Cs2 Hg1 O2 (I4/mmm) by r²SCAN => cell volume V 284.1 Å³, number of formula units Z 2
MgSeO3·2H2O (P2_1/c) by r²SCAN => unit cell volume (Z = 4) 425.9 Å³, volume per atom 9.680 Å³
O10 U2 Y3 (C2/m) by r²SCAN+rVV10 => unit cell volume 374.1 Å³, number of atoms in the cell 30, volume per atom 12.47 Å³
Cu1 Pt2 Ti3 (P4/mmm) by vdW-DF3-opt1 => cell volume 88.02 Å³, number of atoms in the cell 6
Eu2 Lu1 Ni2 P3 (Cmcm) by PBE+U => cell volume V (Z = 4) 612.5 Å³
Pb2 Se9 Sn3 Sr1 (C2) by MACE-MPA-0 (machine-learned potential) (remark: doubtful: it relaxed to a cell whose proportions differ from the given one's by over 8%) => conventional cell volume (30 atoms) 1002 Å³
Cd1 Te2 Zn1 (P-4m2) by PET-OMAD-S (machine-learned potential) => cell volume 124.1 Å³, number of formula units Z 1, volume per atom 31.02 Å³
Ta2PtNiCu2Al2 (P-4m2) by r²SCAN => unit cell volume 113.6 Å³, number of formula units Z 1
Cd1 Mn2 O6 Sn1 (R3) by B1WC => volume of the conventional unit cell (hexagonal axes) 338.3 Å³, number of formula units Z 3
Ac3 Bi2 Te1 (Immm) by r²SCAN+rVV10 => conventional cell volume (12 atoms) 473.2 Å³
Pb3Sn2Se2Te3 (R3m) by r²SCAN => unit-cell volume (hexagonal axes, 30 atoms) 949.3 Å³
C2 In1 Zr3 (P6_3/mmc) by r²SCAN => volume of the conventional unit cell 199.7 Å³, number of atoms in the cell 12
Cu1 S4 Se4 Zr4 (F-43m) by r²SCAN => unit-cell volume (Z = 4) 1249 Å³
Co1 Ni6 Pt1 Si8 (Pm) by GFN1-xTB (tight binding) (remark: doubtful: it relaxed to a cell whose proportions differ from the given one's by over 8%) => unit-cell volume (Z = 1) 222.8 Å³
Ba1 Ca2 O1 Sb2 Sr1 (I4mm) by vdW-DF3-opt2 => volume of the conventional unit cell (Z = 2) 399.7 Å³
Cu2 In1 Pd5 (P4/mmm) by r²SCAN => unit cell volume (8 atoms) 116.9 Å³
O6 Pb1 Sn1 Ti1 Zr1 (Pmm2) by LDA+U (remark: doubtful: it relaxed to a cell whose proportions differ from the given one's by over 8%) => unit cell volume 132.0 Å³, number of atoms in the cell 10, volume per atom 13.20 Å³
Mg1 N4 Zr3 (Pm-3m) by HISS+SOC => conventional cell volume 91.72 Å³, number of atoms in the cell 8
carborundum (P-6m2) by GGA-PBE => volume of the unit cell (Z = 1) 18.35 Å³
Au1 Cu4 (I4/m) by DFT-LDA => cell volume (Z = 2) 121.2 Å³
Sb2 Sc3 Te1 (Immm) by PET-OMat-S (machine-learned potential) => unit cell volume 306.7 Å³, number of atoms in the cell 12
Co6 Zr7 (R-3m) by GGA-PBE => unit-cell volume (hexagonal axes, 39 atoms) 636.3 Å³, volume per atom 16.32 Å³
Hf4 Mg1 Ni7 O16 (R-3m) by HSE => cell volume (hexagonal axes) 945.0 Å³, number of atoms in the cell 84, volume per atom 11.25 Å³
Mg4IrPdIn2 (P-6m2) by r²SCAN => cell volume V (8 atoms) 156.2 Å³, volume per atom 19.53 Å³
Hf1 O8 Si2 Zr1 (I-4m2) by r²SCAN => cell volume (24 atoms) 259.7 Å³
Hf1 O4 Sn1 (C2/m) by GGA-PBE => unit-cell volume (24 atoms) 343.4 Å³
C3 Hf1 Nb1 V1 (P-3m1) by r²SCAN+SOC => unit cell volume (12 atoms) 130.2 Å³
Ag16 Al8 B8 S31 Se1 (P1) by B3LYP => cell volume V 1258 Å³, number of formula units Z 1, volume per atom 19.66 Å³
Sc3TaO7 (C2221) by PBEsol0 => unit cell volume (Z = 4) 498.9 Å³
Cl1 Ga1 Se1 (Pmmn) by MACE-MPA-0+D3(BJ) (machine-learned potential) => volume of the unit cell 134.3 Å³, number of formula units Z 2
chromium(VI) fluoride (R-3) by rev-vdW-DF2 => unit cell volume (hexagonal axes, 21 atoms) 266.9 Å³, volume per atom 12.71 Å³
As4 Be1 Sn2 Zn1 (I-42m) by PBEsol+D3 => unit-cell volume (Z = 2) 366.5 Å³